{"compound": "P63/mmc BN(0001) on Fm-3m CaF2(111)", "method": "r²SCAN+rVV10", "work of separation [J/m²]": 0.28, "shortest distance across [Å]": 2.93, "interface dipole [eV]": -0.25}
{"compound": "hexagonal Sc5Ge3(10-10) covered by rock-salt TbAs(100)", "method": "r²SCAN+rVV10", "work of separation [J/m²]": 1.82, "shortest distance across [Å]": 2.69, "contact potential [eV]": 0.83}